Within r²SCAN+U, VNiTl2F6 in Fm-3m is found to have an electrons per atom (filled shells, V 3d) of 3.4, a band centre from the valence band top (filled shells, V 3d) of -0.66 eV, an electrons per atom (filled shells, F 2p) of 5.7 and a band centre from the valence band top (filled shells, F 2p) of -5.83 eV.

Within r²SCAN, La3AlO6 in Cmc21 is found to have an electrons per atom (filled shells, La 5d) of 1.1, a band centre from the valence band top (filled shells, La 5d) of -1.84 eV, an electrons per atom (filled shells, La 4f) of 0.2, a band centre from the valence band top (filled shells, La 4f) of -0.95 eV, an electrons per atom (filled shells, Al 3p) of 0.7 and a band centre from the valence band top (filled shells, Al 3p) of -2.44 eV.

Within r²SCAN+rVV10, C10H8CuN2O6PV in P-1 is found to have an electrons per atom (filled shells, O 2p) of 4.9 and a band centre from the valence band top (filled shells, O 2p) of -3.30 eV.

Within r²SCAN, YPbNaF6 in P4_2nm is found to have an electrons per atom (filled shells, F 2p) of 5.6 and a band centre from the valence band top (filled shells, F 2p) of -2.44 eV.

Within r²SCAN, In2ZnNi2 in Immm is found to have an electrons per atom (filled shells, In 5p) of 2.4 and a band centre from the Fermi level (filled shells, In 5p) of -3.79 eV.

Rh5AuIn4 in P4/mmm was studied in r²SCAN, where its electrons per atom (filled shells, In 5p) equals 2.0 and its band centre from the Fermi level (filled shells, In 5p) equals -4.09 eV.

Within r²SCAN, Al2Sc6CO in Fm-3m is found to have an electrons per atom (filled shells, Sc 3d) of 1.8, a band centre from the Fermi level (filled shells, Sc 3d) of -2.16 eV, an electrons per atom (filled shells, Al 3p) of 2.8, a band centre from the Fermi level (filled shells, Al 3p) of -1.98 eV, an electrons per atom (filled shells, C 2p) of 3.5 and a band centre from the Fermi level (filled shells, C 2p) of -3.09 eV.

Within r²SCAN, CuRhYGe2 in I-4m2 is found to have an electrons per atom (filled shells, Y 4d) of 2.1, a band centre from the Fermi level (filled shells, Y 4d) of -2.62 eV, an electrons per atom (filled shells, Rh 4d) of 8.5, a band centre from the Fermi level (filled shells, Rh 4d) of -2.72 eV, an electrons per atom (filled shells, Cu 3d) of 9.7 and a band centre from the Fermi level (filled shells, Cu 3d) of -3.50 eV.

NaHg2AcF8 in P2/m was studied in r²SCAN, where its electrons per atom (filled shells, Hg 5d) equals 9.9, its band centre from the valence band top (filled shells, Hg 5d) equals -3.47 eV, its electrons per atom (filled shells, Ac 6d) equals 0.9, its band centre from the valence band top (filled shells, Ac 6d) equals -2.87 eV, its electrons per atom (filled shells, Ac 5f) equals 0.4 and its band centre from the valence band top (filled shells, Ac 5f) equals -2.41 eV.

Within r²SCAN+rVV10, C9H8O in P2_1/c is found to have an electrons per atom (filled shells, C 2p) of 2.8, a band centre from the valence band top (filled shells, C 2p) of -4.52 eV, an electrons per atom (filled shells, H 1s) of 0.7, a band centre from the valence band top (filled shells, H 1s) of -5.52 eV, an electrons per atom (filled shells, O 2p) of 4.6 and a band centre from the valence band top (filled shells, O 2p) of -3.00 eV.

C13H12N2O2 in P21 was studied in r²SCAN+rVV10, where its electrons per atom (filled shells, N 2p) equals 2.8 and its band centre from the valence band top (filled shells, N 2p) equals -6.57 eV.

ZnIrMg2 in Cmcm was studied in r²SCAN, where its electrons per atom (filled shells, Ir 5d) equals 8.7, its band centre from the Fermi level (filled shells, Ir 5d) equals -2.39 eV, its electrons per atom (filled shells, Zn 3d) equals 10 and its band centre from the Fermi level (filled shells, Zn 3d) equals -7.61 eV.

Within r²SCAN, La2Pd4ZnSi3 in P-4m2 is found to have an electrons per atom (filled shells, Zn 3d) of 10, a band centre from the Fermi level (filled shells, Zn 3d) of -7.59 eV, an electrons per atom (filled shells, Si 3p) of 2.9 and a band centre from the Fermi level (filled shells, Si 3p) of -3.06 eV.

Within r²SCAN+rVV10, GdNaPo2 in R-3m is found to have an electrons per atom (filled shells, Gd 5d) of 1.8, a band centre from the valence band top (filled shells, Gd 5d) of -2.26 eV, an electrons per atom (filled shells, Gd 4f) of 7.1, a band centre from the valence band top (filled shells, Gd 4f) of -5.46 eV, an electrons per atom (filled shells, Po 6p) of 4.7 and a band centre from the valence band top (filled shells, Po 6p) of -1.81 eV.

Within r²SCAN+rVV10, Tl12PoS5 in C2/m is found to have an electrons per atom (filled shells, Tl 6s) of 1.7, a band centre from the Fermi level (filled shells, Tl 6s) of -5.59 eV, an electrons per atom (filled shells, Tl 6p) of 1.1, an electrons per atom (filled shells, Po 6p) of 4.2, a band centre from the Fermi level (filled shells, Po 6p) of -2.41 eV and an electrons per atom (filled shells, S 3p) of 4.6.

Within r²SCAN, Ni4CaAs2 in R-3m is found to have an electrons per atom (filled shells, Ni 3d) of 8.9, a band centre from the Fermi level (filled shells, Ni 3d) of -1.92 eV, an electrons per atom (filled shells, As 4s) of 1.7, a band centre from the Fermi level (filled shells, As 4s) of -12.10 eV, an electrons per atom (filled shells, As 4p) of 4.1 and a band centre from the Fermi level (filled shells, As 4p) of -4.35 eV.

GaInS2 in I4/mcm was studied in r²SCAN, where its electrons per atom (filled shells, S 3p) equals 4.6 and its band centre from the Fermi level (filled shells, S 3p) equals -3.43 eV.

Within r²SCAN, HfLa2CaO6 in R3 is found to have an electrons per atom (filled shells, O 2p) of 4.9 and a band centre from the valence band top (filled shells, O 2p) of -1.40 eV.

Within r²SCAN+U, Rb2KU2O7 in Cmcm is found to have an electrons per atom (filled shells, U 5f) of 2.5, a band centre from the valence band top (filled shells, U 5f) of -2.25 eV, an electrons per atom (filled shells, O 2p) of 4.7 and a band centre from the valence band top (filled shells, O 2p) of -2.87 eV.

Within r²SCAN+U, 6H-perovskite Ru2NiBa3O9 is found to have an electrons per atom (filled shells, O 2p) of 5.1 and a band centre from the valence band top (filled shells, O 2p) of -2.94 eV.

Within r²SCAN+rVV10, NaZn2InCl6 in C2/c is found to have an electrons per atom (filled shells, Zn 3d) of 10, a band centre from the valence band top (filled shells, Zn 3d) of -6.47 eV, an electrons per atom (filled shells, In 5s) of 1.9, a band centre from the valence band top (filled shells, In 5s) of -1.80 eV, an electrons per atom (filled shells, In 5p) of 0.8 and an electrons per atom (filled shells, Cl 3p) of 5.6.

Within r²SCAN, ZnPd4Mn in C2/m is found to have an electrons per atom (filled shells, Mn 3d) of 5.4, a band centre from the Fermi level (filled shells, Mn 3d) of -3.17 eV, an electrons per atom (filled shells, Pd 4d) of 9.5, a band centre from the Fermi level (filled shells, Pd 4d) of -2.71 eV, an electrons per atom (filled shells, Zn 3d) of 10 and a band centre from the Fermi level (filled shells, Zn 3d) of -7.17 eV.

WScN3 in P2_1/m was studied in r²SCAN, where its electrons per atom (filled shells, Sc 3d) equals 1.3, its band centre from the valence band top (filled shells, Sc 3d) equals -3.04 eV, its electrons per atom (filled shells, W 5d) equals 3.4, its band centre from the valence band top (filled shells, W 5d) equals -4.40 eV, its electrons per atom (filled shells, N 2p) equals 4.1 and its band centre from the valence band top (filled shells, N 2p) equals -3.07 eV.

Ce3O3S2 in Pnma was studied in r²SCAN, where its electrons per atom (filled shells, Ce 5d) equals 1.4, its band centre from the Fermi level (filled shells, Ce 5d) equals -4.29 eV, its electrons per atom (filled shells, Ce 4f) equals 1.1, its band centre from the Fermi level (filled shells, Ce 4f) equals -1.09 eV, its electrons per atom (filled shells, O 2p) equals 4.7 and its band centre from the Fermi level (filled shells, O 2p) equals -4.23 eV.

Ca3Sc2Se6O18 in R-3c was studied in r²SCAN, where its electrons per atom (filled shells, Sc 3d) equals 1.1, its band centre from the valence band top (filled shells, Sc 3d) equals -3.36 eV, its electrons per atom (filled shells, Se 4p) equals 2.1, its band centre from the valence band top (filled shells, Se 4p) equals -4.83 eV, its electrons per atom (filled shells, O 2p) equals 5.0 and its band centre from the valence band top (filled shells, O 2p) equals -2.64 eV.

Within r²SCAN, SnAu8Cu2 in C2/m is found to have an electrons per atom (filled shells, Cu 3d) of 9.8, a band centre from the Fermi level (filled shells, Cu 3d) of -2.37 eV, an electrons per atom (filled shells, Au 5d) of 9.7, a band centre from the Fermi level (filled shells, Au 5d) of -4.58 eV, an electrons per atom (filled shells, Sn 5s) of 1.7 and a band centre from the Fermi level (filled shells, Sn 5s) of -7.35 eV.

Within r²SCAN+U, PtFeO4 in I4_1md is found to have an electrons per atom (filled shells, Fe 3d) of 5.6, a band centre from the Fermi level (filled shells, Fe 3d) of -5.73 eV, an electrons per atom (filled shells, Pt 5d) of 7.3, a band centre from the Fermi level (filled shells, Pt 5d) of -4.50 eV, an electrons per atom (filled shells, O 2p) of 4.9 and a band centre from the Fermi level (filled shells, O 2p) of -3.53 eV.

Within r²SCAN, AlPd14Mg in P4/mmm is found to have an electrons per atom (filled shells, Pd 4d) of 9.3, a band centre from the Fermi level (filled shells, Pd 4d) of -2.58 eV, an electrons per atom (filled shells, Al 3p) of 2.0 and a band centre from the Fermi level (filled shells, Al 3p) of -3.91 eV.

Within r²SCAN+rVV10, In4Bi3 in R-3 is found to have an electrons per atom (filled shells, In 5s) of 1.4, a band centre from the Fermi level (filled shells, In 5s) of -4.60 eV, an electrons per atom (filled shells, In 5p) of 1.6, an electrons per atom (filled shells, Bi 6s) of 1.7, a band centre from the Fermi level (filled shells, Bi 6s) of -10.73 eV and an electrons per atom (filled shells, Bi 6p) of 3.2.

Within r²SCAN, Ga5AuCa in P4/mmm is found to have an electrons per atom (filled shells, Au 5d) of 9.4, a band centre from the Fermi level (filled shells, Au 5d) of -6.10 eV, an electrons per atom (filled shells, Ga 4s) of 1.3, a band centre from the Fermi level (filled shells, Ga 4s) of -6.10 eV, an electrons per atom (filled shells, Ga 4p) of 2.1 and a band centre from the Fermi level (filled shells, Ga 4p) of -3.59 eV.

IrLa6P2S3 in C2/m was studied in r²SCAN+rVV10, where its electrons per atom (filled shells, La 5d) equals 2.0, its electrons per atom (filled shells, La 4f) equals 0.2, its band centre from the Fermi level (filled shells, La 4f) equals -2.49 eV, its electrons per atom (filled shells, Ir 5d) equals 8.1, its band centre from the Fermi level (filled shells, Ir 5d) equals -2.62 eV and its electrons per atom (filled shells, P 3p) equals 3.8.

Within r²SCAN+U, CsTi3Si2O25P6 in C2/c is found to have an electrons per atom (filled shells, P 3p) of 1.0, a band centre from the valence band top (filled shells, P 3p) of -7.98 eV, an electrons per atom (filled shells, O 2p) of 4.9 and a band centre from the valence band top (filled shells, O 2p) of -5.74 eV.